Simulation summary

HSE06 gives trigonal C4 Mo1 Si2 Zr1 (space group P3m1, no. 156) (ordered P3m1 structure with 30% unlike-atom pairs) (remark: doubtful: it includes the strain energy of another functional's geometry) a relative energy vs. the P3m1 ordering with 40% heteroatomic pairs of -51.59 meV atom⁻¹. r²SCAN+rVV10 gives monoclinic Cl3 Cs1 Zn1 (space group C2/m, no. 12) a theoretical minimum vertical gap between the valence and conduction bands of 5.16 eV. r2SCAN predicts that hexagonal Ge1 La1 Rh1 (space group P$\bar{6}$m2, no. 187) has a cell volume per atom of 22.5 Å³/atom. PBEsol+DMFT gives rhombohedral As2 Cr1 Se6 (space group R3, no. 146) (ε$_{biax}$ = +2.4% in the (0001) plane) a largest persistent d-electron local moment in the paramagnet of 2.747 μ_B and an instantaneous d-shell moment (maximum over sites) of 3.097 μ_B. HSE06 predicts that ScTiPt4Al2 (space group P4/mmm) has a theoretical E$_{gap}$ of 0.00 eV. r²SCAN+rVV10 gives KZnF$_3$ (110) [Pm$\bar{3}$m] on GaP (110) [F$\bar{4}$3m] a work of interfacial separation of 0.991 J m-2, a shortest interatomic distance across the interface of 1.95 angstrom and an interface dipole Δ of 0.976 eV. r2SCAN gives RbBe4P3 (space group P4/mmm) a Be NQCC (absolute value) of 0.586 MHz and a highest pure quadrupole resonance frequency of beryllium of 0.308 MHz. r²SCAN, without spin-orbit coupling, at 300 K gives cubic O8 Sn3 Zn2 (space group P4$_3$32, no. 212) a conduction-band density of states effective mass of 0.25 m_0 and a m*$_{DOS}$,h of 17.20 m_0. HSE06 predicts that C₈H₈AgN₃O₃ (space group P-1) has a theoretical E$_{gap}$ of 3.81 eV. r2SCAN gives monoclinic LiYO$_2$ (space group P2$_1$/c, no. 14) (temp. 300 K) an a-axis lattice thermal conductivity of 7.4 W m⁻¹ K⁻¹, a κ$_{ph}$ ∥ b of 7.0 W m⁻¹ K⁻¹ and a phonon thermal conductivity parallel to c of 6.3 W m⁻¹ K⁻¹. HSE06+D3(BJ) gives C2MgN2S2 (space group P21/c) a theoretical E$_{gap}$ of 4.41 eV. r²SCAN+rVV10 gives monoclinic Ba1 La5 P6 (space group C2/m, no. 12) a small-sphere absorption in water over the 400–700 nm range of 12 μm²/μm³ and a small-sphere absorption in water over the 700–1350 nm range of 7.9 μm²/μm³.